formula & space group & case & theory & remark & result \\
\hline
CaO$_4$Sc$_2$ & Cmcm & point defect $\mathrm{Sc_{i}}$, growth conditions giving the lowest defect formation energy & r²SCAN with HSE06 band edges & further charges may be stable & formation energy with Fermi level at valence band top (charge +3) -7.77 eV \\
S$_2$Zr & P6$_3$mc & point defect $\mathrm{Al_{Zr}}$, growth conditions giving the lowest defect formation energy & r²SCAN+rVV10 with HSE06 band edges & further charges may be stable & formation energy with Fermi level at valence band top (charge +1) 1.39 eV; formation energy with Fermi level at valence band top (charge -1) 1.97 eV \\
BaC$_4$Mg$_3$O$_{12}$ & R32 & point defect $\mathrm{V_{Mg}}$, growth conditions giving the lowest defect formation energy & r²SCAN with HSE06 band edges & further charges may be stable & formation energy with Fermi level at valence band top (charge +2) 3.86 eV; formation energy with Fermi level at valence band top (charge +1) 4.28 eV; formation energy with Fermi level at valence band top (charge -1) 3.94 eV; formation energy with Fermi level at valence band top (charge -2) 6.45 eV \\
GeO$_4$Sn & I4$_1$md & point defect $\mathrm{Al_{Sn}}$, growth conditions giving the lowest defect formation energy & r²SCAN with HSE06 band edges & further charges may be stable & formation energy with Fermi level at valence band top (charge -1) 2.42 eV \\
CsNaTe & P4/nmm & point defect $\mathrm{N_{Te}}$, growth conditions giving the lowest defect formation energy & r²SCAN+rVV10 with HSE06 band edges & - & formation energy with Fermi level at valence band top (charge +2) 1.20 eV; formation energy with Fermi level at valence band top (charge +1) 1.72 eV; formation energy with Fermi level at valence band top (charge 0) 2.74 eV; formation energy with Fermi level at valence band top (charge -1) 5.14 eV \\
BaZrO3 & I4/mcm & interstitial Zr, in the growth that favours it most & r²SCAN with HSE06 band edges & further charges may be stable & formation energy with Fermi level at valence band top (charge -2) 15.88 eV \\
K2NiF4-type Ca$_2$GeO$_4$ & - & point defect $\mathrm{Ca_{i}}$, growth conditions giving the lowest defect formation energy & r²SCAN with HSE06 band edges & further charges may be stable & formation energy with Fermi level at valence band top (charge 0) 8.87 eV \\
H$_{13}$LiMg$_4$Os$_2$ & P6$_3$/mmc & point defect $\mathrm{Mg_{Os}}$, at the chemical potentials of the host's decomposition phases & r²SCAN with HSE06 band edges & - & formation energy with Fermi level at valence band top (charge +2) -1.75 eV; formation energy with Fermi level at valence band top (charge +1) 1.56 eV; formation energy with Fermi level at valence band top (charge 0) 3.25 eV \\